Computed values

With GGA-PBEsol, we obtain for a (010)-oriented surface of orthorhombic Pd3Te2 [Ibam] (21.9 Å thick film) a density of states within about 0.2 eV of the Fermi level of 0.606 states/eV per atom. Calculations on a (110)-oriented surface of tetrataenite (FeNi) (8.7 Å thick film) with LDA yield a density of states within about 0.2 eV of the Fermi level of 0.904 states/eV per atom, a spin polarisation near the Fermi level of -57.07 % and a largest spin moment on one atom of 2.852 μB. Calculations on orthorhombic ScTaIr2 [Cmmm] with HSE yield a density of states within about 0.2 eV of the Fermi level of 0.518 states/eV per atom and a mean Fermi velocity of 5.250 10⁵ m/s. Calculations on a (001)-oriented surface of orthorhombic Ti6CrGa5 [Immm] (12.0 Å thick film) with LDA yield a density of states within about 0.2 eV of the Fermi level of 1.056 states/eV per atom. With LDA+SOC, we obtain for TiMnCo6 [P4/mmm] (remark: doubtful) a density of states within about 0.2 eV of the Fermi level of 1.343 states/eV per atom, a largest spin moment on one atom of 2.516 μB and a largest orbital moment on one atom, in size of 0.058 μB. Calculations on a (010)-oriented surface of orthorhombic Ba2Cu3O5 [Immm] (3.9 Å thick film) with HSE yield a density of states within about 0.2 eV of the Fermi level of 0.171 states/eV per atom. Calculations on cubic BaPbNb2O6 [Fm-3m] (at a pressure of 7.5 GPa) with GGA-PBEsol yield a density of states within about 0.2 eV of the Fermi level of 0.289 states/eV per atom. With vdW-DF3-opt2, we obtain for a (10-10)-oriented surface of hexagonal YAgAl [P-62m] (6.2 Å thick film) (remark: doubtful) a density of states within about 0.2 eV of the Fermi level of 0.880 states/eV per atom.